First-principles data

amorphous Se₄₉Sb₄₅Ge₆ | r2SCAN+rVV10 (remark: a learned potential made the glass) | phonon contribution to the entropy at 300 K 5.41 k_B per atom | zero-point energy 21.9 meV per atom
Au1 Ga1 Ti1 [P6₃/mmc] | r2SCAN | energy above the hull (EAH) 9 meV per atom | atomization energy per atom 4.13 eV per atom | N(EF) 0.55 per eV per atom | unrenormalised electronic heat capacity coefficient 3.90 mJ/(mol K²) | crystal density 10.6 g cm⁻³ | energy of formation including the spin-orbit interaction -0.508 eV per atom
K2 Mg1 Sn1 Te4 [I-42m] | r2SCAN+rVV10 | phonon entropy Sph(50 K) 68.0 J/(mol K) | phonon entropy Sph(100 K) 159.2 J/(mol K) | phonon entropy Sph(200 K) 280.0 J/(mol K) | phonon entropy Sph(298 K) 356.0 J/(mol K) | phonon entropy Sph(600 K) 492.8 J/(mol K) | phonon entropy Sph(1000 K) 594.4 J/(mol K)
elpasolite Rb₂NaFeF₆ | r2SCAN+U | CV,m at 50 K 63 J/(mol K) | CV,m at 100 K 132 J/(mol K) | CV,m at 200 K 197 J/(mol K) | CV,m at 298 K 222 J/(mol K) | CV,m at 600 K 242 J/(mol K) | CV,m at 1000 K 247 J/(mol K)